{"compound": "NbO2Cl", "space_group": "Pnma", "method": "r2SCAN+rVV10 shifted to the HSE06 gap", "refractive index for 589 nm light polarised parallel to the a-axis": 2.21, "refractive index n along [010] at λ = 589 nm": 2.32, "n (E ∥ c, λ = 589 nm)": 2.41}
{"compound": "CCPSe (CuCrP2Se6)", "space_group": "C2", "system": "(001) surface plane, terminated by 3 Se over P", "method": "r2SCAN+rVV10", "atom-projected moment m of the Cr atoms closest to the surface [μ_B]": 2.92}
{"compound": "BaCuAgSb2", "space_group": "P4/nmm", "system": "(001) surface, ending in Cu over 2 Sb", "method": "r2SCAN+rVV10", "workfunction [eV]": 4.4}
{"compound": "BaLuTe2H", "space_group": "P4/mmm", "method": "HSE", "computed band gap [eV]": 1.5}
{"compound": "PrAg2Ge2", "space_group": "I4/mmm", "system": "neutral Ag vacancy, Ag-rich", "method": "r²SCAN", "formation energy before geometry optimization [eV]": 0.77, "change in total magnetic moment excluding 4f moments [μ_B]": 0.0}
{"compound": "ScAg3", "space_group": "Pmmn", "method": "r²SCAN", "maximum phonon energy [meV]": 26}
{"compound": "MgZnSi2As4", "space_group": "I-4", "method": "r²SCAN", "rigidity modulus [GPa]": 39, "elastic modulus (E) [GPa]": 98.5}
{"compound": "Pu2Rh3Al", "space_group": "R-3m", "method": "r²SCAN", "magnitude of the Pu spin magnetic moment with spin-orbit coupling [μ_B]": 4.30}
{"compound": "AlGaSb2(001) covered by TiN", "method": "r²SCAN", "interface energy per unit area [J m-2]": 1.60}
{"compound": "YMg3Hf12C4N12", "space_group": "R-3m", "method": "r²SCAN", "minimum plasma energy over polarizations [eV]": 4.90, "plasma frequency anisotropy ω_p,mid/ω_p,max along the principal axes": 1, "solar absorptivity of a planar surface [%]": 51, "T_vis (daylight, 200 nm thick film) [%]": 6, "Q_LSP (−ε′/ε″) at 555 nm": 0.00, "spectral reflectance at 555 nm [%]": 9}
{"compound": "Lu3NbO7", "space_group": "P-1", "system": "p-type carriers", "method": "r2SCAN with spin–orbit coupling", "S (600 K, doping 1e+18 cm⁻³) [uV/K]": 758, "S (600 K, doping 1e+19 cm⁻³) [uV/K]": 560, "S (600 K, doping 1e+20 cm⁻³) [uV/K]": 362, "S (600 K, doping 1e+21 cm⁻³) [uV/K]": 173}
{"compound": "Os3As2S4", "space_group": "P21/c", "method": "HSE", "computed lowest direct bandgap [eV]": 1.36, "computed fundamental gap including spin–orbit effects [eV]": 1.15}
{"compound": "amorphous TeO2", "system": "interstitial Na, mean over sites", "method": "HSE", "remark": "this method missed its lab check; a learned potential made the glass; only 2 of 6 sites gave a value", "0 → +1 charge transition level above the valence band top, atoms fixed in the relaxed structure of charge state 0 [eV]": 0.72, "vertical transition level (0 → +1), depth below the conduction band minimum [eV]": 3.22}
{"compound": "ScGa(BO3)2", "space_group": "R-3", "system": "600 K", "method": "r²SCAN", "lattice thermal conductivity κ_L in the a direction [W/(m K)]": 7.4, "b-direction phonon thermal conductivity k_ph [W/(m K)]": 7.4, "c-axis phonon thermal conductivity k_ph [W/(m K)]": 6.1}
{"compound": "HfGeO4", "space_group": "I41/a", "system": "electrons", "method": "r2SCAN with spin–orbit coupling", "S (300 K, doping 1e+18 cm⁻³) [uV/K]": -614, "S (300 K, doping 1e+19 cm⁻³) [uV/K]": -416, "S (300 K, doping 1e+20 cm⁻³) [uV/K]": -225, "S (300 K, doping 1e+21 cm⁻³) [uV/K]": -77}
{"compound": "Cu2Be4SiO8", "space_group": "P42/mcm", "method": "HSE06, on the structure from r2SCAN+U", "high-frequency dielectric constant": 3.48}
{"compound": "alpha-cadmium(II) sulfate", "method": "GGA-PBEsol", "ΔE_f [eV/atom]": -1.4, "measured": "formation enthalpy -926.17 kJ/mol (298 K)"}
{"compound": "Li5GaS4", "space_group": "P21/m", "method": "r2SCANh", "remark": "the crystal is unstable", "energy change on hydrolysis to give H2S [eV per H₂O]": -0.07}
{"compound": "Sr2ScInS5", "space_group": "Cmc21", "system": "electrons as charge carriers", "method": "HSE06 with spin–orbit coupling", "S (600 K, doping 1e+18 cm⁻³) [uV/K]": -548, "S (600 K, doping 1e+19 cm⁻³) [uV/K]": -352, "S (600 K, doping 1e+20 cm⁻³) [uV/K]": -171, "S (600 K, doping 1e+21 cm⁻³) [uV/K]": -45}
{"compound": "Ag3Te", "space_group": "Pm-3m", "method": "r²SCAN", "cell volume per atom [Å3/atom]": 20}
{"compound": "Ba3In2GeSi", "space_group": "Imm2", "method": "r²SCAN", "reflectance at a wavelength of 450 nm [%]": 46, "reflectance at a wavelength of 550 nm [%]": 43, "reflectance at a wavelength of 633 nm [%]": 42, "reflectance at a wavelength of 650 nm [%]": 43}
{"compound": "AgGa5Se4S4", "space_group": "P-42m", "system": "electrons as charge carriers", "method": "HSE06 with spin–orbit coupling", "peak relaxation-time-normalized power factor at room temperature with S at least 100 μV K⁻¹ in absolute value [×10¹⁰ W/(m K² s)]": 1.8, "peak relaxation-time-normalized power factor at 600 K with S at least 100 μV K⁻¹ in absolute value [×10¹⁰ W/(m K² s)]": 7.4, "peak relaxation-time-normalized power factor at 900 K with S at least 100 μV K⁻¹ in absolute value [×10¹⁰ W/(m K² s)]": 28}
{"compound": "ScIr2B2", "space_group": "I4/mmm", "method": "r²SCAN", "maximum ρλ over the transport axes [×10⁻¹⁶ Ω m²]": 15.0}
{"compound": "TiVRhIn", "space_group": "F-43m", "method": "r²SCAN", "magnon bandwidth [meV]": 231}
{"compound": "BiCuOSe", "space_group": "P4/nmm", "method": "RPBE", "single-crystal elastic constant C33 [GPa]": 83.3, "single-crystal elastic constant C44 [GPa]": 15.6, "single-crystal elastic constant C66 [GPa]": 35.3}
{"compound": "Cu2Ti3W(PO4)6", "space_group": "P1", "method": "r2SCAN+U", "net magnetization [Bohr magnetons per atom]": 0.1}
{"compound": "corundum aluminium oxide", "system": "diffusion of oxygen-site fluorine via oxygen vacancies, singly positive", "method": "r²SCAN", "remark": "At the highest saddle the closed shell isn't the lowest electronic state; this method missed its lab check", "migration energy for three-dimensional diffusion [eV]": 4.71}
{"compound": "NaSrIrH6", "space_group": "F-43m", "method": "GGA-PBEsol", "Poisson's ratio from the Hill-averaged bulk and shear moduli": 0.248, "polycrystalline P-wave velocity [km/s]": 3.838, "v_t (polycrystal) [km/s]": 2.222, "θ_D from the mean sound velocity [K]": 327.9}
{"compound": "NaLi2AcAs2", "space_group": "P-3m1", "method": "r²SCAN", "energy above the ground-state hull [meV per atom]": 0.0, "cohesive energy [eV/atom]": 3.36, "ρ_calc [g cm⁻³]": 5.25, "spin-orbit-corrected formation energy per atom [eV/atom]": -1.114}
{"compound": "Ca2CrSbO6", "space_group": "P21/c", "method": "r2SCAN+U", "B/G ratio": 1.78, "longitudinal sound velocity v_L [km/s]": 7.81, "shear sound velocity [km/s]": 4.43, "mean sound velocity v_m [km/s]": 4.93, "Θ_D [K]": 650, "κ_L,min [W/(m K)]": 1.8}
{"compound": "ZrSiSe/ML GaSe", "method": "r2SCAN+rVV10 with HSE06 band edges", "remark": "this method failed a lab check: a barrier's change between two contacts, against spectra", "E_c − E_F at the interface [eV]": 1.599, "E_F − E_v at the interface [eV]": 1.389}
{"compound": "ScRuIn5", "space_group": "P4/mmm", "system": "Mössbauer hyperfine parameters of 99Ru", "method": "r²SCAN", "chemical isomer shift of Ru relative to ruthenium metal [mm/s]": -0.61, "nuclear quadrupole coupling constant of ruthenium [mm/s]": 0.15, "V_zz(Ru) [×10²¹ V/m²]": 1.98, "Ru quadrupolar asymmetry parameter η_Q": 0.00}